Simulation summary

Zn₂Si₂As₃P (No. 5), Al incorporated on the Si sublattice (AlSi), at the allowed chemical potentials that minimize its formation energy / r2SCAN with HSE06 band edges / formation energy with Fermi level at valence band top (charge 0): 0.73 eV / formation energy with Fermi level at valence band top (charge -1): 0.76 eV
monoclinic ZnAs₂, Ge incorporated on the As sublattice (GeAs), 4e (0.39, 0.58, 0.72), under optimal growth conditions for forming this defect / r2SCAN with HSE06 band edges / formation energy with Fermi level at valence band top (charge 0): 1.11 eV / formation energy with Fermi level at valence band top (charge -1): 1.14 eV
scheelite SrWO₄, Cl incorporated on the O sublattice (ClO), at the allowed chemical potentials that minimize its formation energy / r2SCAN with HSE06 band edges / formation energy with Fermi level at valence band top (charge +1): -1.67 eV / formation energy with Fermi level at valence band top (charge 0): 2.31 eV / formation energy with Fermi level at valence band top (charge -1): 8.75 eV
CdIn₂GeAs₄ (No. 121), In vacancy (VIn), at the allowed chemical potentials that minimize its formation energy / r2SCAN+rVV10 with HSE06 band edges (remark: further charges may be stable) / formation energy with Fermi level at valence band top (charge +1): 1.85 eV / formation energy with Fermi level at valence band top (charge 0): 2.31 eV / formation energy with Fermi level at valence band top (charge -3): 3.72 eV
2H-WSe₂ (No. 194), Rh incorporated on the W sublattice (RhW), at the allowed chemical potentials that minimize its formation energy / r2SCAN+rVV10 with HSE06 band edges / formation energy with Fermi level at valence band top (charge -3): 6.58 eV
Ba2TiS4 (Pnma), Ho on Ba's site, site 4c at 0.02 0.25 0.17, in the growth that favours it most / r2SCAN+rVV10 with HSE06 band edges (remark: further charges may be stable) / formation energy with Fermi level at valence band top (charge +1): -0.55 eV / formation energy with Fermi level at valence band top (charge 0): 1.93 eV / formation energy with Fermi level at valence band top (charge -1): 5.21 eV
α-V₂O₅, native vanadium interstitial, at the allowed chemical potentials that minimize its formation energy / r2SCAN+rVV10 with HSE06 band edges (remark: further charges may be stable) / formation energy with Fermi level at valence band top (charge +5): -7.67 eV / formation energy with Fermi level at valence band top (charge +4): -6.68 eV / formation energy with Fermi level at valence band top (charge +3): -5.31 eV
TbErAg2Se4 (Cmm2), Tb on Ag's site, in the growth that favours it most / r2SCAN with HSE06 band edges (remark: further charges may be stable) / formation energy with Fermi level at valence band top (charge +2): 0.28 eV
Al₁₇O₂₁N₃ (No. 1), native O interstitial (Oᵢ), at the allowed chemical potentials that minimize its formation energy / r2SCAN with HSE06 band edges (remark: further charges may be stable) / formation energy with Fermi level at valence band top (charge -1): 9.72 eV / formation energy with Fermi level at valence band top (charge -2): 12.91 eV
LaMg2NbN4 (Pmn21), Co on Mg's site, in the growth that favours it most / r2SCAN with HSE06 band edges / formation energy with Fermi level at valence band top (charge +3): -0.31 eV / formation energy with Fermi level at valence band top (charge +2): -0.32 eV / formation energy with Fermi level at valence band top (charge +1): 0.35 eV / formation energy with Fermi level at valence band top (charge 0): 1.62 eV / formation energy with Fermi level at valence band top (charge -1): 4.25 eV / formation energy with Fermi level at valence band top (charge -2): 7.77 eV
Ga3AlP4 (I-42m), Mg on Al's site, in the growth that favours it most / r2SCAN with HSE06 band edges / formation energy with Fermi level at valence band top (charge 0): 1.60 eV / formation energy with Fermi level at valence band top (charge -1): 1.67 eV
orthorhombic YCoO₃, F incorporated on the O sublattice (FO), Wyckoff position 8d at (0.2, 0.55, 0.69), chemical potentials set by the host's decomposition phases / r2SCAN with HSE06 band edges / formation energy with Fermi level at valence band top (charge +1): -0.74 eV
MgZnSe₂ (No. 31), Co incorporated on the Mg sublattice (CoMg), at the allowed chemical potentials that minimize its formation energy / r2SCAN+rVV10 with HSE06 band edges / formation energy with Fermi level at valence band top (charge +2): 0.51 eV / formation energy with Fermi level at valence band top (charge +1): 0.04 eV / formation energy with Fermi level at valence band top (charge 0): 0.15 eV / formation energy with Fermi level at valence band top (charge -1): 2.78 eV
BaS₃ (No. 113), H interstitial defect (Hᵢ), at the allowed chemical potentials that minimize its formation energy / r2SCAN+rVV10 with HSE06 band edges / formation energy with Fermi level at valence band top (charge +1): 0.68 eV / formation energy with Fermi level at valence band top (charge 0): 1.55 eV / formation energy with Fermi level at valence band top (charge -1): 2.63 eV
Tb₃Cu₃Sb₄ (No. 220), Sn incorporated on the Sb sublattice (SnSb), at the allowed chemical potentials that minimize its formation energy / r2SCAN with HSE06 band edges (remark: further charges may be stable) / formation energy with Fermi level at valence band top (charge -1): 1.09 eV
BaSi₆ON₈ (No. 44), K incorporated on the Ba sublattice (KBa), at the allowed chemical potentials that minimize its formation energy / r2SCAN with HSE06 band edges (remark: further charges may be stable) / formation energy with Fermi level at valence band top (charge 0): 1.88 eV / formation energy with Fermi level at valence band top (charge -1): 2.96 eV
PbTi₃O₇ (No. 11), native O interstitial (Oᵢ), at the allowed chemical potentials that minimize its formation energy / r2SCAN with HSE06 band edges (remark: further charges may be stable) / formation energy with Fermi level at valence band top (charge 0): 2.43 eV / formation energy with Fermi level at valence band top (charge -1): 4.05 eV / formation energy with Fermi level at valence band top (charge -2): 5.22 eV
β-Li₃TaO₄ (No. 15), native Ta interstitial (Taᵢ), at the allowed chemical potentials that minimize its formation energy / r2SCAN with HSE06 band edges / formation energy with Fermi level at valence band top (charge +5): -16.81 eV / formation energy with Fermi level at valence band top (charge +4): -12.96 eV / formation energy with Fermi level at valence band top (charge +3): -9.38 eV / formation energy with Fermi level at valence band top (charge +2): -5.12 eV / formation energy with Fermi level at valence band top (charge 0): 4.09 eV
BiTeI (P21/m), Bi vacancy, in equilibrium with the phases into which the crystal would decompose / r2SCAN+rVV10 with HSE06 band edges / formation energy with Fermi level at valence band top (charge +1): 1.32 eV / formation energy with Fermi level at valence band top (charge 0): 2.28 eV / formation energy with Fermi level at valence band top (charge -1): 2.73 eV / formation energy with Fermi level at valence band top (charge -2): 3.98 eV / formation energy with Fermi level at valence band top (charge -3): 4.94 eV
TiFeRuSi (F-43m), Ti vacancy, in the growth that favours it most / r2SCAN with HSE06 band edges / formation energy with Fermi level at valence band top (charge -4): 4.84 eV
CuAu-ordered GaAlAs2 (P-4m2), Co on Ga's site, in the growth that favours it most / r2SCAN with HSE06 band edges / formation energy with Fermi level at valence band top (charge 0): 1.68 eV / formation energy with Fermi level at valence band top (charge -1): 1.90 eV / formation energy with Fermi level at valence band top (charge -2): 3.86 eV
C₁₆H₁₅NO₃S₂ (No. 2), O vacancy (VO), 2i site, fractional coordinates 0.31, 0.59, 0.28, in equilibrium with the competing phases the host would decompose into / r2SCAN+rVV10 with HSE06 band edges / formation energy with Fermi level at valence band top (charge 0): -0.02 eV / formation energy with Fermi level at valence band top (charge -1): 2.85 eV / formation energy with Fermi level at valence band top (charge -2): 6.23 eV
BaSrAg2Te2F2 (P4mm), F vacancy, in the growth that favours it most / r2SCAN with HSE06 band edges / formation energy with Fermi level at valence band top (charge +1): 0.48 eV / formation energy with Fermi level at valence band top (charge 0): 1.96 eV / formation energy with Fermi level at valence band top (charge -1): 4.35 eV
Aurivillius-phase Bi₂W₂O₉ (No. 60), F incorporated on the O sublattice (FO), 8d (0.25, 0.01, 0.41), at the defect's most favourable chemical potentials / r2SCAN with HSE06 band edges (remark: further charges may be stable) / formation energy with Fermi level at valence band top (charge +1): -2.48 eV
Cd₃ZnSe₄ (No. 215), Se-on-Cd antisite (SeCd), at the allowed chemical potentials that minimize its formation energy / r2SCAN+rVV10 with HSE06 band edges (remark: further charges may be stable) / formation energy with Fermi level at valence band top (charge +2): 0.84 eV / formation energy with Fermi level at valence band top (charge +1): 0.99 eV / formation energy with Fermi level at valence band top (charge 0): 1.50 eV / formation energy with Fermi level at valence band top (charge -1): 3.14 eV / formation energy with Fermi level at valence band top (charge -2): 4.61 eV
KCa₄(BO₃)₃ (No. 40), native O interstitial (Oᵢ), at the allowed chemical potentials that minimize its formation energy / r2SCAN with HSE06 band edges (remark: further charges may be stable) / formation energy with Fermi level at valence band top (charge 0): 2.33 eV / formation energy with Fermi level at valence band top (charge -1): 4.79 eV / formation energy with Fermi level at valence band top (charge -2): 7.16 eV
Zn₂SeS (No. 160), S-on-Zn antisite (SZn), 3a site (0, 0, 0), most favorable growth conditions for the defect / r2SCAN with HSE06 band edges (remark: further charges may be stable) / formation energy with Fermi level at valence band top (charge +2): 1.93 eV / formation energy with Fermi level at valence band top (charge +1): 2.06 eV / formation energy with Fermi level at valence band top (charge 0): 2.60 eV / formation energy with Fermi level at valence band top (charge -1): 4.20 eV / formation energy with Fermi level at valence band top (charge -2): 5.77 eV
MgPd₂PtO₆ (No. 65), Mg vacancy (VMg), Δμ from equilibrium with the host's decomposition products / r2SCAN with HSE06 band edges / formation energy with Fermi level at valence band top (charge 0): 2.50 eV / formation energy with Fermi level at valence band top (charge -1): 2.52 eV / formation energy with Fermi level at valence band top (charge -2): 2.56 eV
NbSbO₄ (No. 33), Sn incorporated on the Sb sublattice (SnSb), at the allowed chemical potentials that minimize its formation energy / r2SCAN with HSE06 band edges (remark: further charges may be stable) / formation energy with Fermi level at valence band top (charge 0): 1.35 eV / formation energy with Fermi level at valence band top (charge -1): 2.72 eV
AgAlTe2 (I-42d), Te on Al's site, in the growth that favours it most / r2SCAN+rVV10 with HSE06 band edges / formation energy with Fermi level at valence band top (charge +2): 1.46 eV / formation energy with Fermi level at valence band top (charge +1): 1.02 eV / formation energy with Fermi level at valence band top (charge 0): 1.55 eV / formation energy with Fermi level at valence band top (charge -1): 2.53 eV / formation energy with Fermi level at valence band top (charge -2): 4.28 eV / formation energy with Fermi level at valence band top (charge -3): 6.10 eV
Rb₂Li₁₄Pb₃O₁₄ (No. 71), Li vacancy (VLi), 16o site (0.23, 0.34, 0.13), at the chemical potential limit giving the defect its lowest formation energy / r2SCAN with HSE06 band edges (remark: further charges may be stable) / formation energy with Fermi level at valence band top (charge +1): 1.62 eV / formation energy with Fermi level at valence band top (charge 0): 1.41 eV / formation energy with Fermi level at valence band top (charge -1): 2.78 eV
BaYCuTe2Se (Cmcm), Fe on Cu's site, in the growth that favours it most / r2SCAN+rVV10 with HSE06 band edges / formation energy with Fermi level at valence band top (charge +2): 0.00 eV / formation energy with Fermi level at valence band top (charge +1): -0.01 eV / formation energy with Fermi level at valence band top (charge 0): 0.72 eV